compound, symmetry, functional, vibrational entropy (50 K) [J/(mol K)], vibrational entropy (100 K) [J/(mol K)], vibrational entropy (200 K) [J/(mol K)], vibrational entropy (298 K) [J/(mol K)], vibrational entropy (600 K) [J/(mol K)], vibrational entropy (1000 K) [J/(mol K)]
LaBiAl2O6, Imm2, DFT-r2SCAN, 15, 50, 125, 192, 341, 462